* TiSiO4 [Cmmm], +1.5% uniaxial strain along [001]: PBEsol (remark: doubtful) ⟨ε∞⟩ 5.741
* B2 CoAl [Pm-3m], +0.75% uniaxial strain along [110]: SevenNet-l3i5 (machine-learned potential) wavenumber of the lowest-lying optical phonon at the Brillouin zone centre (negative if imaginary) 290.9 1/cm
* Eu2Nd3Bi3 [P6_3/mcm]: PBE+U formation energy per atom -0.76 eV atom⁻¹
* MgZr2Te [Fm-3m]: r2SCAN+rVV10 D_calc 6.34 g/cm³, energy relative to competing phases 482 meV/atom, cohesive energy 4.17 eV atom⁻¹, total density of states (TDOS) at EF 1.00 per eV per atom
* Lu2Ni12P7 [P-6]: r2SCAN net magnetic moment μ 0.00 μB/atom
* RbNaZrF6 [P4/nmm]: HSE06 calculated minimum direct band gap 9.16 eV
* CsIr2Ge2 (001) surface [I4/mmm]: r2SCAN specific surface energy 0.33 J m⁻²
* Lu3Ir2Ge3 [Cmcm]: r2SCAN width of the spectral range with hyperbolic behavior 0.00 eV, metric chroma (C*) 6, color coordinate L* 71, color coordinate a* 6, CIELAB b* 1, minimum plasma frequency over polarization directions 2.45 eV
* MnO [Cccm]: r2SCAN+U largest local moment 4.07 μ_B, Js 0.00 T, energy advantage of parallel spin alignment over the best alternative arrangement -89.3 meV per magnetic atom [experiment: MnO (phase not stated): ordered moment 4.58 μB (for Mn, type-II antiferromagnetic phase)]
* BaCa3S4 [Pm-3m]: AM05 volume per atom 25.7 Å³/atom
* TaTi2C3 [P-3m1]: r2SCAN ρλ product along [001] 10.96 10⁻¹⁶ Ω m²
* Ti3Ru2Al [P4/mmm]: PBEsol wavenumber of the lowest-lying optical phonon at the Brillouin zone centre (negative if imaginary) 121.7 1/cm, phonon contribution to the basal-plane electrical resistivity at 300 K 51.19 μΩ cm, phonon-limited electrical resistivity ρc at 300 K 59.97 μΩ cm, electron-phonon coupling constant λ 0.496, electron MFP at 300 K 4.694 nm
* YAg2BiSe4 [Cmm2]: HSE06 calculated band gap Eg 1.47 eV
* AgCaTeF [P4/nmm]: an independent-particle absorption spectrum (r2SCAN+rVV10, shifted to HSE06's gap) Δn(589 nm) 0.032, index of refraction at 589 nm 2.80, calculated optical absorption edge minus bandgap 0.04 eV
* BiSb3Se3Te3 [Cm], sheet, 1 layer: PBE+D3(BJ) energy of cleavage 0.42 J m⁻²
* ScSiO2(PO4) [P1]: r2SCAN D_calc 2.52 g/cm³, energy relative to competing phases 159 meV/atom, cohesive energy 6.19 eV atom⁻¹
* AgTaS2 [P6_3/mmc]: r2SCAN+rVV10 volume per atom 18.6 Å³/atom
* LiNiFeV2O8 [P-1]: r2SCAN D_calc 4.26 g/cm³, energy relative to competing phases 27 meV/atom, cohesive energy 5.46 eV atom⁻¹
* PrAu2In [Fm-3m]: r2SCAN formation energy per atom -0.75 eV atom⁻¹
* SnP2Se6 [Fdd2]: r2SCAN+rVV10 D_calc 4.21 g/cm³, energy relative to competing phases 36 meV/atom, cohesive energy 3.17 eV atom⁻¹
* WB2Se2S2 [P3m1]: rev-vdW-DF2 D_calc 6.08 g/cm³
* HBO2 [P2_12_12_1]: r2SCAN net magnetic moment μ 0.00 μB/atom
* CsHgCl3 [Pmm2]: r2SCAN+rVV10 energy relative to competing phases 15 meV/atom
* Ga2S2Se [P-3m1]: LDA N(E) within ~0.2 eV of EF 0.458 states/eV per atom